[r2SCAN+rVV10] monoclinic Fr5PuO6 (space group C2/m): hole mass (along [101]) = 1.6 m_e, hole mass (along b) = 1.8 m_e, hole mass (at 3° from [10−1]) = 3.7 m_e
[vdW-DF-C09] monoclinic Ba2AuIn3 (space group Cm) (remark: doubtful: it includes the strain energy of another functional's geometry): energy of formation = -0.60 eV/atom
[r2SCAN+rVV10] P63/mmc BN(0001) on P41212 TeO2(101): work of separation = 0.310 J/m², shortest distance across = 3.09 Å, interface dipole = -0.207 eV
[r2SCAN+rVV10] Fm-3m BaF2(110)/P-4m2 InGaSb2(100) [zincblende (110)] stack: work of separation = 0.596 J/m², shortest distance across = 1.98 Å, interface dipole = -1.94 eV
[r²SCAN] orthorhombic SrMg2Al (space group Cmcm): shear modulus = 23.6 GPa, Young's modulus = 57.2 GPa, Poisson ratio = 0.21, density = 2.46 g/cm³, hydrostatic bulk modulus = 32.0 GPa, universal anisotropy index = 0.83
[r²SCAN] orthorhombic La3Ni3Cu (space group Cmcm): absorption of a small sphere in water (400 to 700 nm) = 14 μm²/μm³, absorption of a small sphere in water (700 to 1350 nm) = 4.5 μm²/μm³
[r²SCAN] hexagonal Hf3Pd2AuAl3 (space group P-62m): shear modulus = 54.1 GPa, Young's modulus = 145 GPa, Poisson ratio = 0.34, density = 10.7 g/cm³, hydrostatic bulk modulus = 152 GPa, universal anisotropy index = 2.1
[HSE06] tetragonal VIr (remark: doubtful: it includes the strain energy of another functional's geometry): energy of formation = -0.60 eV/atom
[r²SCAN] CaLaMg2Ni (space group P4/mmm): nearest neighbours (La–Ni) = 2.52 Å, nearest neighbours (Mg–Ni) = 2.61 Å, nearest neighbours (Ca–Mg) = 3.63 Å
[r²SCAN] monoclinic Sr5PtAg2 (space group C2/c): states at the Fermi level per eV per atom of its element (Sr 4d) = 0.55, states at the Fermi level per eV per atom of its element (Pt 5d) = 0.059, states at the Fermi level per eV per atom of its element (Ag 4d) = 0.018
[OFR2] trigonal AsSeBr (space group P3m1): hole mass (harmonic mean over directions) = 0.735 m_e, median energy of the optical transitions = 3.316 eV
[r2SCAN+U] triclinic Mg3W4O16 (space group P1): density = 6.57 g/cm³, energy above competing phases = 142 meV/atom